Simulation summary

- Pd-Pt-Sn compound Pd<sub>9</sub>PtSn<sub>2</sub> (P4/mmm), 119Sn Mössbauer effect: r²SCAN Sn Mössbauer isomer shift with respect to CaSnO<sub>3</sub> or SnO<sub>2</sub> 1.55 mm/s, quadrupole splitting ΔE<sub>Q</sub> of Sn 0.15 mm/s, principal EFG component V<sub>zz</sub> at the Sn site -1.79 ×10²¹ V/m², asymmetry parameter of the electric field gradient at Sn 0.00
- Sc5NiAl4 (P4/mmm): r²SCAN bulk resistivity times mean free path along the axis where the product is largest 33.4 ×10⁻¹⁶ Ω m²
- CsPN<sub>2</sub> (C2/c): AMSET without the carriers' screening of phonons (r²SCAN's bands fitted to HSE06's, with spin-orbit coupling) relative contribution of polar optical phonons to hole scattering in the pure crystal at 600 K 96 %, ratio of the maximum p-type power factor along the best axis to the worst-axis power factor at the same carrier concentration (AMSET, 600 K) 769.5, maximum p-type power factor along the best axis at 600 K from AMSET 7.0 μW/(cm K²), AMSET-predicted p-type electrical conductivity at a carrier density of 10¹⁹ cm⁻³ and T = 600 K 1 S/cm, AMSET-calculated mobility at 600 K for a hole concentration of 10¹⁹ cm⁻³ 0.0 cm²/Vs
- Pt-Cu-Zn compound PtCuZn<sub>2</sub> (Pmmn): r²SCAN interband imaginary permittivity ε″ at 0.5 eV 59, interband imaginary permittivity ε″ at 0.75 eV 50, interband imaginary permittivity ε″ at 1 eV 31, interband imaginary permittivity ε″ at 1.25 eV 25, interband imaginary permittivity ε″ at 1.5 eV 14, interband imaginary permittivity ε″ at 2 eV 7.9